| crystal | method | remark | gravimetric density [g/cm^3] | E-modulus [GPa] | mean number of nearest neighbours around a cation | average bond distance [Å] | ΔE_form [eV/atom] |
|---|---|---|---|---|---|---|---|
| amorphous Si61Ti30Nb9 oxide | r²SCAN+rVV10 | a learned potential made the glass | 2.720 | 61.003 | 4.268 | 1.719 | -3.023 |